DFT results

titanium tin selenide (Ti2SnSe6) (P-31m, trigonal) by r²SCAN+D3(BJ) => cell volume 211.3 Å³, number of atoms in the cell 9
ordered InGa0.5Al0.5O3 (P-6m2, hexagonal) by DFT (LDA) => cell volume (10 atoms) 110.5 Å³
barium iridium oxide (Ba4IrO6) (R-3c, rhombohedral) by DFT (PBEsol) => cell volume (hexagonal axes) 1113 Å³, number of formula units Z 6
Y2HfGeO7 (Cm, monoclinic) by DFT (PBE) => cell volume (Z = 2) 339.3 Å³, volume per atom 15.42 Å³
Ga3Al3As4P2 (P1, triclinic) by DFT (r2SCAN) => cell volume 263.8 Å³, number of formula units Z 1
SnGeO4 (Pnc2, orthorhombic) by rev-vdW-DF2 => cell volume 132.5 Å³, number of formula units Z 2
Y2MgS4 (I-4m2) by r²SCAN+rVV10 => cell volume (Z = 2) 311.5 Å³, volume per atom 22.25 Å³
indium aluminum antimonide (In3Al4Sb7) (R3m, rhombohedral) by SOGGA11 => cell volume (hexagonal axes, 42 atoms) 1343 Å³
gallium aluminum arsenide (Ga5AlAs6) (P3m1, trigonal) by DFT (LDA) => cell volume (Z = 1) 270.0 Å³
trimagnesium diborate (Pnnm, orthorhombic) by DFT (r2SCAN) => cell volume (Z = 2) 203.9 Å³, volume per atom 9.270 Å³
C3H5AuFAs (P21/m, monoclinic) by rVV10 => cell volume 220.8 Å³, number of formula units Z 2
WMo (Cmme) by DFT (r2SCAN) => cell volume 126.7 Å³, number of atoms in the cell 8
Cs2KAsF6 (Fm-3m, cubic) by DFT (r2SCAN) => cell volume 786.8 Å³, number of atoms in the cell 40
Ir-Co-Ni-Al compound IrCo2NiAl4 (P4/mmm, tetragonal) by PET-OMat-S (machine-learned potential) => cell volume (Z = 1) 98.25 Å³
Ti-Ta-Cr compound TiTaCr4 (F-43m, cubic) by hybrid DFT (HSE06) => cell volume 316.6 Å³, number of formula units Z 4
cesium mercury hafnium sulfide (Cs2Hg3Hf2S8) (P-1, triclinic) by MACE-MPA-0 (machine-learned potential) => cell volume 483.4 Å³, number of formula units Z 1, volume per atom 32.22 Å³
TlAsSe2 (R-3m, rhombohedral) by r²SCAN+rVV10 => cell volume (hexagonal axes) 303.4 Å³, number of atoms in the cell 12
tin cadmium telluride (Sn4CdTe5) (I4/m, tetragonal) by hybrid DFT (HSE06) => cell volume (Z = 2) 625.2 Å³
Nb-W compound Nb3W5 (Pmm2, orthorhombic) by DFT (PBEsol) => cell volume 132.5 Å³, number of formula units Z 1
Ge2Sc2Te5 (P-3m1, trigonal) by DFT (LDA) => cell volume (9 atoms) 244.2 Å³
Mg2GeZnO4 (Amm2) by MACE-MPA-0 (machine-learned potential) => cell volume 223.1 Å³, number of formula units Z 2
zinc beryllium sulfide (ZnBeS2) (Pmc21, orthorhombic) by DFT (r2SCAN) => cell volume 271.2 Å³, number of formula units Z 4, volume per atom 16.95 Å³
Cd7ZnIn16Br32 (C2/m) by HSEsol => cell volume 3544 Å³, number of formula units Z 2
Ag-Cu-Co-Sn compound AgCuCoSn (Pmmm, orthorhombic) by hybrid DFT (HSE06) => cell volume (4 atoms) 59.60 Å³, volume per atom 14.90 Å³
MnCo2S4 (P-1) by DFT (PBEsol) (remark: not the ground state) => cell volume (7 atoms) 92.88 Å³, volume per atom 13.27 Å³
Mn4FeGa (C2/m) by DFT (r2SCAN) => cell volume (12 atoms) 160.2 Å³
HfPbSi2CGe3 (Cm, monoclinic) by hybrid DFT (HSE06) => cell volume (16 atoms) 332.7 Å³, volume per atom 20.80 Å³
Hf-Au-Ni-Zn compound HfAuNiZn (F-43m, cubic) by SCAN => cell volume (Z = 4) 242.7 Å³
cadmium orthogermanate (Pnma, orthorhombic) by hybrid DFT (HSE06) => cell volume 465.9 Å³, number of formula units Z 4, volume per atom 16.64 Å³
Y-Zn-Sn compound YZnSn (P-6m2, hexagonal) by DFT (r2SCAN) => cell volume (Z = 2) 140.8 Å³, volume per atom 23.47 Å³
lead molybdenum tungsten oxide (Pb2MoWO8) (I-4, tetragonal) by DFT (PBEsol) => cell volume 354.1 Å³, number of formula units Z 2
Sr2BaBN3 (P4/mmm, tetragonal) by DFT (r2SCAN) => cell volume (7 atoms) 133.8 Å³